Simulation summary

tetragonal ScMgMo in P4/nmm / r²SCAN (remark: metallic, and in good metals electrons carry most of the heat) / Pugh's ductility index (B/G): 1.57 / longitudinal speed of sound: 5.51 km/s / shear-wave speed c_s: 3.24 km/s / mean acoustic wave velocity: 3.59 km/s / θ_D: 391 K / κ_min: 0.90 W/(m·K)